With PET-OMat-S (machine-learned potential), we obtain for AlAs2CaLi (Pmmm) a unit cell volume of 134.7 Å³ and a number of formula units Z of 1.